YHf3Rh4 intermetallic (R-3m) / DFT (r2SCAN) / unit-cell volume (hexagonal axes, 24 atoms): 445.2 Å³ / volume per atom: 18.55 Å³
scandium rhodium sulfide (ScRhS3) (R-3) / DFT (r2SCAN) / unit-cell volume (hexagonal axes, Z = 12): 1179 Å³